Task: estimate the r2SCAN+rVV10 result for Hf2Bi in C2/m.
Answer: ΔEf -0.21 eV per atom

Q: What does PBE give for YRhPd4Au2 in P4/mmm?
A: The ΔEf is -0.36 eV per atom.

Task: estimate the r2SCAN+rVV10 result for NbW3Te6Se2 in Pmm2.
Answer: ΔEf -0.30 eV per atom

Q: What does r2SCAN give for LaNiAl2 in Cmcm?
A: The ΔEf is -0.61 eV per atom.

Task: estimate the r2SCAN result for Rb3Pd2H3 in I4/mmm.
Answer: ΔEf -0.25 eV per atom

Q: What does PBE give for HgZnTe2 in P-4m2?
A: The ΔEf is -0.31 eV per atom.

Task: estimate the HSEsol result for Rb2AuRhCl6 in Fm-3m.
Answer: ΔEf -1.21 eV per atom

Q: What does AM05 give for Ta2RuPt in I4/mmm?
A: The ΔEf is -0.47 eV per atom.